At the DFT (PBEsol) level, Zn2HfO4 (C2/m, #12) shows a cell volume of 177.6 Å³ and a number of atoms in the cell of 14.
According to DFT (PBEsol), PbZr3Se4 (P-6m2, #187) has a cell volume V (Z = 1) of 180.6 Å³.
At the PET-OMAD-S (machine-learned potential) level, AuCuSn2 (P-3m1, #164) shows a volume of the unit cell (4 atoms) of 81.11 Å³.
According to DFT-LDA, Na5Li3Te4 (P-43m) has a conventional cell volume of 325.5 Å³ and a number of formula units Z of 1.
According to r²SCAN+U, Na14Cu7Ti5Sn2O28 (C2/m, #12) has a unit cell volume of 1214 Å³ and a number of formula units Z of 2.
At the rev-vdW-DF2 level, Hf2NbTe6 (P-31c, #163) shows a cell volume V (Z = 2) of 509.8 Å³.
According to DFT (PBE), Mo2IrB2 (Pnnm, #58) has a unit-cell volume (20 atoms) of 226.6 Å³ and a volume per atom of 11.33 Å³.
At the HSE06 hybrid DFT level, L10 MnAl (remark: doubtful) shows a unit cell volume (2 atoms) of 30.45 Å³ and a volume per atom of 15.22 Å³.
According to r²SCAN+rVV10, SnAs2 (Pbam) has a cell volume of 650.4 Å³ and a number of atoms in the cell of 24.
At the r2SCAN meta-GGA level, Sm2Sn2O7 (Fd-3m, #227) shows a volume of the unit cell of 1166 Å³ and a number of atoms in the cell of 88.
At the r2SCAN meta-GGA level, ZrPO4 (Cm, #8) shows a volume of the conventional unit cell of 330.2 Å³ and a number of atoms in the cell of 24.
At the r²SCAN+rVV10 level, Na3Sr3Sb2As (P-62m, #189) shows a volume of the unit cell (Z = 1) of 270.1 Å³ and a volume per atom of 30.01 Å³.
According to PW91, Ba2ZrTiO6 (Fm-3m) has a volume of the conventional unit cell of 559.3 Å³, a number of atoms in the cell of 40 and a volume per atom of 13.98 Å³.
At the PBE0 level, Cs3Cu2I5 (Pnma, #62) shows a unit cell volume of 1801 Å³ and a number of formula units Z of 4.
According to vdW-DF-C09, In7GaZrSe7 (P3m1) has a unit-cell volume (Z = 1) of 444.7 Å³.
According to PET-OMat-S (machine-learned potential), Mg3BN3 (P4/mmm, #123) has a volume of the conventional unit cell of 76.37 Å³ and a number of formula units Z of 1.